monoclinic Ag3Mg2O6Ta in C2/m, No. 12
functional: r²SCAN
net moment: 0.00 μB/formula unit

hexagonal Cu4Ga2O7 in P63/mmc, No. 194
functional: PBEsol
remark: another spin order may be lower
net moment: 2.91 μB/formula unit

monoclinic Ge4Pt3Rh5 in Pm, No. 6
functional: r²SCAN
net moment: 0.00 μB/formula unit

monoclinic O7SnV2 in P21, No. 4
functional: r²SCAN
net moment: 0.00 μB/formula unit

trigonal CoF6NaRh in P312, No. 149
functional: r2SCAN+U
net moment: 3.00 μB/formula unit

monoclinic Cl6CuNaSc in C2, No. 5
functional: r2SCAN+U
net moment: 0.00 μB/formula unit

K2NiF4-type FeO4Sr2
functional: r2SCAN+U
net moment: 4.00 μB/formula unit

PdFePtNi in Pmmm
functional: PBEsol
net moment: 4.67 μB/formula unit

monoclinic Co3Ni8 in C2/m, No. 12
functional: r²SCAN
net moment: 11.37 μB/formula unit

MoCr2Ni9 in P4/mmm
functional: r²SCAN
net moment: 6.31 μB/formula unit

cubic AgBaPdSr in F-43m, No. 216
functional: r2SCAN+rVV10
net moment: 0.00 μB/formula unit

orthorhombic BaCu2P4 in Fddd, No. 70
functional: r²SCAN
net moment: 0.00 μB/formula unit

CoPt2Fe2 in I4mm
functional: LDA
remark: another spin order may be lower
net moment: 7.93 μB/formula unit

monoclinic MnPS3 (manganese thiophosphate) in C2/m, No. 12
functional: LDA
remark: not the ground state
net moment: 4.92 μB/formula unit

stannite Cu2HgSiTe4 in I-42m
functional: HSE06
net moment: 0.00 μB/formula unit

Li2BaSe2 in P-3m1
functional: r²SCAN
net moment: 0.00 μB/formula unit

tetragonal CoFe2Ni2 in I4mm, No. 107
functional: PBEsol
remark: another spin order may be lower
net moment: 7.90 μB/formula unit

tetragonal BiCoRh in I-4m2, No. 119
functional: r2SCAN+rVV10
net moment: 0.00 μB/formula unit

monoclinic Br6CdTlV in C2, No. 5
functional: r2SCAN+U+rVV10
net moment: 0.00 μB/formula unit

Sr6UO8 in Fm-3m
functional: r2SCAN+U
net moment: 2.00 μB/formula unit

monoclinic Br8HfZr in P2, No. 3
functional: r2SCAN+rVV10
net moment: 0.00 μB/formula unit

monoclinic Ge9Pt17 in Cm, No. 8
functional: r²SCAN
net moment: 0.00 μB/formula unit

monoclinic N8Na4Np3Sc in C2/m, No. 12
functional: r²SCAN
net moment: 2.00 μB/formula unit

CdIn2I4 in I-42m
functional: r2SCAN+rVV10
net moment: 0.00 μB/formula unit

rhombohedral AgGaISr2 in R3m, No. 160
functional: PBEsol
net moment: 0.00 μB/formula unit

orthorhombic Mn3S2Se in Immm, No. 71
functional: LDA
remark: other calculations of this phase find no net moment
net moment: 11.10 μB/formula unit

monoclinic N21Ti19 in Cm, No. 8
functional: r²SCAN
net moment: 0.00 μB/formula unit

monoclinic Al2MnTe6Tl3 in C2/m, No. 12
functional: r2SCAN+rVV10
net moment: 4.35 μB/formula unit

monoclinic MnWO4 (manganese tungsten oxide) in P2/c, No. 13
functional: r2SCAN+D3
remark: D3 may have made this false; in its own antiferromagnetic order
net moment: 0.00 μB/formula unit

rhombohedral BaFe2O6Zr in R3, No. 146
functional: HSE06
net moment: 0.00 μB/formula unit

V6Mo6Fe in R-3m
functional: PBE
net moment: 0.00 μB/formula unit

orthorhombic Ag24CdSn7 in Imm2, No. 44
functional: r²SCAN
net moment: 0.00 μB/formula unit